formula	symmetry	system	method	Ir isomer shift δ (vs. Ir metal) [mm/s]
YMgIr2Ga2	P-3m1	193Ir Mössbauer spectrum	r²SCAN	0.39